formula  symmetry  case  method  remark  result
melt-quenched amorphous ITZO (Sn:In:Zn = 65:21:14)  -  -  r2SCAN+rVV10  a learned potential made the glass; this method failed its lab check; its conductivities tend to be low  Allen-Feldman thermal conductivity (600 K) 0.905 W/(m K)
PtTiO4  I41md  -  r2SCAN + SOC  The undoped crystal's own electrons and holes change the coefficient by 10 μV/K or more up to 10¹⁹ per cm³ at 900 K, and the second set's often at heavier doping and lower temperature too. Those values hang on the gap, and on giving electrons and holes the same relaxation time. r2SCAN usually makes a gap too narrow. HSE06 gives these bands a gap of 2.34 eV  undoped Seebeck coefficient (a, 600 K) -337 μV/K; undoped Seebeck coefficient (a, 900 K) -277 μV/K; undoped Seebeck coefficient (c, 600 K) -194 μV/K; undoped Seebeck coefficient (c, 900 K) -156 μV/K
Cs2Li2NbTe4 (cesium lithium niobium telluride)  C222  -  r2SCAN+rVV10  -  site moments (Nb) 0.70 μB
V6RhCo intermetallic  Pm-3  neutral point defect Vac_Co, calculated in a cell of 32 atoms  HISS  -  density of states within about 0.4 eV of the Fermi level 0.561 states/eV per atom
AuFr5O2Te  P4/mmm  -  r2SCAN+rVV10  -  volume 40.1 Å³/atom
K2Ni3F8 (potassium nickel fluoride)  C2/m  -  r2SCAN+U  -  electron effective mass 18.00 m_e
Mg3Ti4ReN8 (magnesium titanium rhenium nitride)  R-3m  -  a learned potential, on a structure that the potential relaxed and DFT didn't  -  volume by a learned potential, on a structure that it relaxed and DFT didn't 9.51 Å³ per atom; formation energy by a learned potential, on a structure that it relaxed and DFT didn't -1.265 eV per atom; energy above rivals by a learned potential, on a structure that it relaxed and DFT didn't 40 meV per atom
FeAlB2O6  R-3  temperature: 600 K  r2SCAN+U  -  lattice thermal conductivity (a) 10 W/(m K); lattice thermal conductivity (b) 10 W/(m K); lattice thermal conductivity (c) 8.6 W/(m K)
Pd5AuSn3  P63/mcm  119Sn Mössbauer spectrum  r²SCAN  -  isomer shift against CaSnO3 or SnO2 (Sn) 1.58 mm/s; quadrupole splitting (Sn) -0.90 mm/s; field gradient Vzz (Sn) 10.7 ×10²¹ V/m²; field gradient's asymmetry (Sn) 0.24
SrMgAu11 intermetallic  C2/m  -  r²SCAN  -  plasma frequency 5.16 eV; rms Fermi velocity 9.17 ×10⁵ m/s; resistivity times mean free path 17.7 ×10⁻¹⁶ Ω m²; lowest plasma frequency 4.68 eV; highest plasma frequency 5.81 eV; resistivity times mean free path along best axis 14.6 ×10⁻¹⁶ Ω m²
Cd4Co intermetallic  I4/m  +2.25% (001) biaxial strain  GGA-PBEsol  -  lowest optical phonon at the zone centre (negative if imaginary) 38.21 cm⁻¹
BaBiRuO6  P312  -  r²SCAN  -  mean on site force constant (Ba) 74 N/m; mean on site force constant (Bi) 414 N/m; mean on site force constant (Ru) 545 N/m; mean on site force constant (O) 180 N/m